DFT results

When SrRa4H10 (R-3m) is calculated with r2SCAN shifted to the HSE06 gap, the long-wavelength refractive index is 1.82, the electronic contribution to the dielectric constant is 3.32, the n at 589 nm is 1.90, the zero-frequency electronic birefringence Δn(0) is 0.001, the birefringence (λ = 589 nm) is 0.002 and the absorption threshold for vertical transitions at α = 1 μm⁻¹ is 2.89 eV.
We ran r²SCAN on PbBiSn2Ag12 (I4/mmm) and found that its density is 10.35 g/cc, its average distance from each atom to its closest neighbor is 2.962 Å, its lattice constant a is 6.111 Å, its c lattice constant is 16.73 Å and its average of the 12 shortest interatomic distances from the Pb site is 3.060 Å.
We ran LDA on Nb4C3 (R3m) (remark: doubtful: it includes the strain energy of another functional's geometry) and found that its formation energy is -0.6 eV per atom.
We ran r2SCAN with HSE06's shift on amorphous Ge49Se38Sn13 (remark: a learned potential made the glass) and found that its refractive index n at λ = 1550 nm is 4.321.
When an Al15ScAg16Se8S24(1-32) slab (P1) is calculated with r²SCAN, the surface energy is 0.5 J/m^2.
When La5Ge3 (P63/mcm) is calculated with revTPSS, the La spin moment is 0.00 μB.
We ran r2SCAN+rVV10 on amorphous Ge13Te87 (remark: a learned potential made the glass) and found that its specific heat capacity in the harmonic approximation at 100 K is 0.172 J g⁻¹ K⁻¹, its specific heat capacity in the harmonic approximation at 150 K is 0.189 J g⁻¹ K⁻¹, its specific heat capacity in the harmonic approximation at 200 K is 0.196 J g⁻¹ K⁻¹, its specific heat capacity in the harmonic approximation at 250 K is 0.200 J g⁻¹ K⁻¹, its specific heat capacity in the harmonic approximation at 300 K is 0.202 J g⁻¹ K⁻¹ and its specific heat capacity in the harmonic approximation at 400 K is 0.204 J g⁻¹ K⁻¹.
We ran r2SCAN+rVV10 shifted to the HSE06 gap on Cs2RbGaBi2 (Ibam) and found that its n (E ∥ a, λ = 589 nm) is 3.39, its refractive index n along [010] at λ = 589 nm is 3.06 and its refractive index for 589 nm light polarised parallel to the c-axis is 3.56.